When YCdAl in P63/mmc is calculated with r²SCAN, the average volume per atom is 22.8 A^3/atom.